- spinel Cr$_2$S$_4$Zn: BEEF-vdW cell volume V (56 atoms) 1030 Å³, volume per atom 18.39 Å³
- Cu$_4$PtRh (P4/mmm, no. 123): HSE06 cell volume V 76.82 Å³, number of formula units Z 1
- CN$_2$Nb$_3$Ru (Imm2, no. 44): HSE06 cell volume V 160.9 Å³, number of atoms in the cell 14
- Fe8AuAl (Pmma): r²SCAN cell volume V (Z = 4) 500.0 Å³, volume per atom 12.50 Å³
- Ga$_2$InLuN$_4$ (I$\bar{4}$, no. 82): PET-MAD-S 1.6 (machine-learned potential) cell volume V (16 atoms) 215.7 Å³, volume per atom 13.48 Å³
- As$_5$GeLi$_{11}$ (Cm, no. 8): r²SCAN cell volume V 560.7 Å³, number of atoms in the cell 34
- RbLiUTe3 (Cmcm): r2SCAN+rVV10 cell volume V 817.4 Å³, number of formula units Z 4
- AgSr$_2$ (Pnnm, no. 58): HSE06 cell volume V 270.0 Å³, number of formula units Z 2
- Ag3Zn3Si2 (Pmm2): PBE cell volume V 130.5 Å³, number of formula units Z 1
- BaCdCu$_2$P$_2$ (P$\bar{3}$m1, no. 164): PET-OMat-S (machine-learned potential) cell volume V (Z = 1) 118.6 Å³
- FeLa$_{17}$O$_{36}$Sn$_6$ (P1, no. 1): r²SCAN cell volume V (Z = 1) 1035 Å³
- Cl$_4$HfN$_4$Ti$_3$ (Cmm2, no. 35): vdW-DF-cx cell volume V 416.4 Å³, number of formula units Z 2